Within DFT-r2SCAN, HfAuZn (P6_3/mmc, No. 194) is found to have a formation energy relative to the convex hull of 57 meV/atom, a cohesive energy of 4.16 eV atom⁻¹, an electronic density of states at the Fermi level N(E_F) of 0.39 per eV per atom, a Sommerfeld constant without mass enhancement of 2.79 mJ/(mol K²), a density of 13.64 g/cc and a formation energy with SOC of -0.445 eV atom⁻¹.
Within r2SCAN+rVV10, HgCd3Te4 (P-43m, No. 215) is found to have a vib. entropy (50 K) of 96.0 J/(mol K), a vib. entropy (100 K) of 192.8 J/(mol K), a vib. entropy (200 K) of 317.6 J/(mol K), a vib. entropy (298 K) of 394.4 J/(mol K), a vib. entropy (600 K) of 532.0 J/(mol K) and a vib. entropy (1000 K) of 633.6 J/(mol K).
Within DFT-r2SCAN, Pd6AgGe (P4/mmm, No. 123) is found to have a formation energy relative to the convex hull of 73 meV/atom, a cohesive energy of 4.10 eV atom⁻¹, an electronic density of states at the Fermi level N(E_F) of 0.62 per eV per atom, a Sommerfeld constant without mass enhancement of 11.76 mJ/(mol K²) and a density of 11.23 g/cc.
Pb2Cu(BO3)2 (P2_1/c, No. 14) was studied in DFT-r2SCAN, where its Cv (T = 50 K) equals 53 J/(mol K), its Cv (T = 100 K) equals 101 J/(mol K), its Cv (T = 200 K) equals 157 J/(mol K), its Cv (T = 298 K) equals 190 J/(mol K), its Cv (T = 600 K) equals 240 J/(mol K) and its Cv (T = 1000 K) equals 260 J/(mol K).
Sc3Cu4Zn2 (C2/m, No. 12) was studied in DFT-r2SCAN, where its formation energy relative to the convex hull equals 35 meV/atom, its cohesive energy equals 3.67 eV atom⁻¹, its electronic density of states at the Fermi level N(E_F) equals 0.59 per eV per atom, its Sommerfeld constant without mass enhancement equals 12.60 mJ/(mol K²) and its density equals 6.04 g/cc.
RhPt6Al (P4/mmm, No. 123) was studied in DFT-r2SCAN, where its formation energy relative to the convex hull equals 38 meV/atom, its cohesive energy equals 5.73 eV atom⁻¹, its electronic density of states at the Fermi level N(E_F) equals 1.07 per eV per atom, its Sommerfeld constant without mass enhancement equals 20.24 mJ/(mol K²), its density equals 18.12 g/cc and its formation energy with SOC equals -0.331 eV atom⁻¹.
Within DFT-r2SCAN, Cu2GeSe3 (Cc) is found to have a vib. entropy (50 K) of 30.6 J/(mol K), a vib. entropy (100 K) of 84.6 J/(mol K), a vib. entropy (200 K) of 168.0 J/(mol K), a vib. entropy (298 K) of 223.2 J/(mol K), a vib. entropy (600 K) of 325.2 J/(mol K) and a vib. entropy (1000 K) of 400.8 J/(mol K). In experiments on Cu2GeSe3 (Imm2), the standard entropy is 223.4 J/(mol K) (298 K, EMF).
NbVCo3 (P-1) was studied in DFT-r2SCAN, where its formation energy relative to the convex hull equals 82 meV/atom, its cohesive energy equals 5.09 eV atom⁻¹, its electronic density of states at the Fermi level N(E_F) equals 0.90 per eV per atom, its Sommerfeld constant without mass enhancement equals 10.60 mJ/(mol K²) and its density equals 8.48 g/cc.
Within DFT-r2SCAN, Ag2HgGeS4 (I-42m, No. 121) is found to have a vib. entropy (50 K) of 72.0 J/(mol K), a vib. entropy (100 K) of 140.0 J/(mol K), a vib. entropy (200 K) of 242.4 J/(mol K), a vib. entropy (298 K) of 313.6 J/(mol K), a vib. entropy (600 K) of 447.2 J/(mol K) and a vib. entropy (1000 K) of 548.0 J/(mol K).
FeCo3Ga2 (P4/mmm, No. 123) was studied in DFT-r2SCAN, where its vib. entropy (50 K) equals 7.2 J/(mol K), its vib. entropy (100 K) equals 40.2 J/(mol K), its vib. entropy (200 K) equals 111.6 J/(mol K), its vib. entropy (298 K) equals 163.8 J/(mol K), its vib. entropy (600 K) equals 264.0 J/(mol K) and its vib. entropy (1000 K) equals 339.6 J/(mol K).
Within DFT-r2SCAN, Y3Fe (Pnma, No. 62) is found to have a formation energy relative to the convex hull of 132 meV/atom, a cohesive energy of 4.13 eV atom⁻¹, an electronic density of states at the Fermi level N(E_F) of 0.97 per eV per atom, a Sommerfeld constant without mass enhancement of 9.20 mJ/(mol K²) and a density of 4.90 g/cc.
Within DFT-r2SCAN, Ca5Zr3F22 (P21212) is found to have a vib. entropy (50 K) of 39 J/(mol K), a vib. entropy (100 K) of 162 J/(mol K), a vib. entropy (200 K) of 447 J/(mol K), a vib. entropy (298 K) of 681 J/(mol K), a vib. entropy (600 K) of 1158 J/(mol K) and a vib. entropy (1000 K) of 1530 J/(mol K).
Within DFT-r2SCAN, HfTiMn2 (Fm-3m, No. 225) is found to have a formation energy relative to the convex hull of 101 meV/atom, a cohesive energy of 4.42 eV atom⁻¹, an electronic density of states at the Fermi level N(E_F) of 1.35 per eV per atom, a Sommerfeld constant without mass enhancement of 12.72 mJ/(mol K²), a density of 8.57 g/cc and a formation energy with SOC of -0.049 eV atom⁻¹.
Within r2SCAN+rVV10, MnPtS4 (C2/m, No. 12) is found to have a vib. entropy (50 K) of 12.0 J/(mol K), a vib. entropy (100 K) of 39.6 J/(mol K), a vib. entropy (200 K) of 101.4 J/(mol K), a vib. entropy (298 K) of 151.2 J/(mol K), a vib. entropy (600 K) of 248.4 J/(mol K) and a vib. entropy (1000 K) of 323.4 J/(mol K).
Within DFT-r2SCAN, Cu2C2N3H2Cl2 (Imma, No. 74) is found to have a formation energy relative to the convex hull of 150 meV/atom, a cohesive energy of 4.26 eV atom⁻¹, an electronic density of states at the Fermi level N(E_F) of 0.06 per eV per atom, a Sommerfeld constant without mass enhancement of 1.4 mJ/(mol K²) and a density of 3.05 g/cc.
Within DFT-r2SCAN, Ni2MnSe4 (C2/m, No. 12) is found to have a formation energy relative to the convex hull of 57 meV/atom, a cohesive energy of 3.70 eV atom⁻¹, an electronic density of states at the Fermi level N(E_F) of 0.49 per eV per atom, a Sommerfeld constant without mass enhancement of 8.05 mJ/(mol K²) and a density of 6.34 g/cc.
Ca4Ni2RuC5 (C2/m) was studied in DFT-r2SCAN, where its formation energy relative to the convex hull equals 40 meV/atom, its cohesive energy equals 5.37 eV atom⁻¹, its electronic density of states at the Fermi level N(E_F) equals 0.39 per eV per atom, its Sommerfeld constant without mass enhancement equals 11.0 mJ/(mol K²) and its density equals 3.78 g/cc.
CaCd2As2 (P-3m1, No. 164) was studied in DFT-r2SCAN, where its vib. entropy (50 K) equals 29.5 J/(mol K), its vib. entropy (100 K) equals 80.5 J/(mol K), its vib. entropy (200 K) equals 154.5 J/(mol K), its vib. entropy (298 K) equals 201.5 J/(mol K), its vib. entropy (600 K) equals 287.0 J/(mol K) and its vib. entropy (1000 K) equals 350.5 J/(mol K).
LaCuSe2 (P2_1/c, No. 14) was studied in r2SCAN+rVV10, where its vib. entropy (50 K) equals 26.8 J/(mol K), its vib. entropy (100 K) equals 68.8 J/(mol K), its vib. entropy (200 K) equals 127.6 J/(mol K), its vib. entropy (298 K) equals 165.6 J/(mol K), its vib. entropy (600 K) equals 234.0 J/(mol K) and its vib. entropy (1000 K) equals 284.4 J/(mol K).
Within DFT-PBEsol, Pt4In7Sn (P-43m, No. 215) is found to have an average linear thermal expansion coefficient at 300 K of 11.96 ×10⁻⁶ K⁻¹, a thermodynamic Grüneisen parameter γ_th at 300 K of 2.024, an isobaric heat capacity C_p at T = 300 K of 301.3 J/(mol K) and a standard entropy at 298.15 K of 514.6 J/(mol K).
Within DFT-r2SCAN, barylite-1O (BaBe2Si2O7) is found to have a Cv (T = 50 K) of 25 J/(mol K), a Cv (T = 100 K) of 64 J/(mol K), a Cv (T = 200 K) of 131 J/(mol K), a Cv (T = 298 K) of 182 J/(mol K), a Cv (T = 600 K) of 256 J/(mol K) and a Cv (T = 1000 K) of 282 J/(mol K).
Within DFT-r2SCAN, ScHfZr (I4mm) is found to have a formation energy relative to the convex hull of 104 meV/atom, a cohesive energy of 5.27 eV atom⁻¹, an electronic density of states at the Fermi level N(E_F) of 1.48 per eV per atom, a Sommerfeld constant without mass enhancement of 10.50 mJ/(mol K²), a density of 7.42 g/cc and a formation energy with SOC of 0.083 eV atom⁻¹.
Ta5Ge3 (I4/mcm, No. 140) was studied in DFT-r2SCAN, where its formation energy relative to the convex hull equals 21 meV/atom, its cohesive energy equals 6.82 eV atom⁻¹, its electronic density of states at the Fermi level N(E_F) equals 0.41 per eV per atom, its Sommerfeld constant without mass enhancement equals 7.76 mJ/(mol K²), its density equals 14.15 g/cc and its formation energy with SOC equals -0.413 eV atom⁻¹.
Within DFT-r2SCAN, Rh2SnGe (Pmmn) is found to have a formation energy relative to the convex hull of 10 meV/atom, a cohesive energy of 5.05 eV atom⁻¹, an electronic density of states at the Fermi level N(E_F) of 0.29 per eV per atom, a Sommerfeld constant without mass enhancement of 2.72 mJ/(mol K²), a density of 9.60 g/cc and a formation energy with SOC of -0.538 eV atom⁻¹.